Calculations on pyrite-type MgSe2 [Pa-3] with r2SCAN+rVV10 yield a unit cell volume (Z = 4) of 267.0 Å³.
With r2SCAN, we obtain for NiGe64 [R-3m] a volume of the unit cell (hexagonal axes) of 4411 Å³ and a number of formula units Z of 3.